Calculated properties

orthorhombic Al2Sc in Cmmm by r²SCAN -> cell volume V 216.1 Å³, number of atoms in the cell 12
tetragonal ordered In0.6Ga0.4Te in I4/mmm by GGA-PBEsol -> conventional cell volume 549.3 Å³, number of atoms in the cell 20
Fr5InTe4 in I222 by r2SCAN+rVV10 -> unit cell volume (Z = 2) 1136 Å³, volume per atom 56.78 Å³
trigonal FMnSe in P3m1 by rVV10 -> unit cell volume 53.51 Å³, number of atoms in the cell 3, volume per atom 17.84 Å³
triclinic CuO4Sr in P-1 by GGA-PBEsol -> cell volume 154.9 Å³, number of atoms in the cell 12
triclinic Cr8O48Sc7Te8Y in P-1 by r2SCAN+U -> unit cell volume 815.8 Å³, number of formula units Z 1
trigonal Al2GaSb3 in P3m1 by GGA-PBEsol -> cell volume (6 atoms) 174.6 Å³, volume per atom 29.10 Å³
PdO2 in R-3m by r2SCAN+rVV10 -> cell volume V (hexagonal axes) 116.8 Å³, number of atoms in the cell 9